Crystal & Space group & Functional & Remark & Result \\
\hline
In$_{5}$AlSb$_{6}$ & P3m1 & r2SCAN & - & conventional cell volume 410.5 Å³; number of atoms in the cell 12 \\
TlPS$_{2}$TeSe & P1 & PBEsol & - & conventional cell volume (6 atoms) 167.8 Å³; volume per atom 27.96 Å³ \\
Ru$_{5}$NiSi$_{6}$ & C2/m & r2SCAN & - & conventional cell volume 293.7 Å³; number of atoms in the cell 24 \\
Ni3IrGe2Si2 & I4mm & CHGNet 0.3.0 (machine-learned potential) & - & conventional cell volume (Z = 2) 210.3 Å³ \\
YTaMo$_{3}$W & R3m & PBE & - & conventional cell volume (hexagonal axes) 333.9 Å³; number of atoms in the cell 18 \\
Li$_{2}$PdSe$_{2}$ & Immm & SevenNet-l3i5 (machine-learned potential) & - & conventional cell volume (10 atoms) 213.0 Å³ \\
LaScSiO5 & P-1 & r2SCAN & - & conventional cell volume (16 atoms) 206.9 Å³ \\
SrAl3 & P63/mmc & r2SCAN & - & conventional cell volume 527.3 Å³; number of formula units Z 6 \\
PbI2 & P63mc & PBE & - & conventional cell volume (6 atoms) 296.9 Å³; volume per atom 49.49 Å³ \\
Pb5S2I6 & C2/m & revPBE & it relaxed far from the starting structure & conventional cell volume 1163 Å³; number of atoms in the cell 26 \\
CsSrRuIr$_{3}$Si$_{2}$As$_{2}$ & Pmm2 & r2SCAN & - & conventional cell volume 212.1 Å³; number of formula units Z 1; volume per atom 21.21 Å³ \\
Hg$_{3}$NiO$_{5}$ & C2/c & r2SCAN+U & - & conventional cell volume (36 atoms) 526.7 Å³ \\
BaZrO$_{2}$ & P4/mmm & r2SCAN & - & conventional cell volume 70.60 Å³; number of atoms in the cell 4; volume per atom 17.65 Å³ \\
Sb$_{2}$Se$_{2}$Te & R$\bar{3}$m & r2SCAN+D3(BJ) & - & conventional cell volume (hexagonal axes) 432.3 Å³; number of atoms in the cell 15; volume per atom 28.82 Å³ \\
TaNbZn2 & P4mm & HSE03 & - & conventional cell volume 67.96 Å³; number of formula units Z 1 \\
C1b MnPtSb & - & PBE & - & conventional cell volume (12 atoms) 241.7 Å³; volume per atom 20.14 Å³ \\